Computed values

* BaCaPd (Pmma): r2SCAN+rVV10 spectral width of the indefinite-permittivity range 0.00 eV, avg. Im ε_inter for λ from 800 to 2500 nm 33
* Y2Ag3Si (Fmmm): r²SCAN spectral width of the indefinite-permittivity range 0.00 eV, avg. Im ε_inter for λ from 800 to 2500 nm 40
* V2W3Mo (C2/m): r²SCAN spectral width of the indefinite-permittivity range 0.00 eV, avg. Im ε_inter for λ from 800 to 2500 nm 40
* WRh8 (I4/mmm): r²SCAN spectral width of the indefinite-permittivity range 0.00 eV, avg. Im ε_inter for λ from 800 to 2500 nm 86
* Sr2Ir4Ga3Ge (P-4m2): r²SCAN spectral width of the indefinite-permittivity range 0.00 eV, avg. Im ε_inter for λ from 800 to 2500 nm 29
* SrLa2Au3 (P4/mmm): r²SCAN spectral width of the indefinite-permittivity range 0.00 eV, avg. Im ε_inter for λ from 800 to 2500 nm 28
* Sc3Ge7 (Cmmm): r²SCAN spectral width of the indefinite-permittivity range 0.00 eV, avg. Im ε_inter for λ from 800 to 2500 nm 55
* CaPd2Ge2 (I4/mmm): r²SCAN spectral width of the indefinite-permittivity range 0.00 eV, avg. Im ε_inter for λ from 800 to 2500 nm 24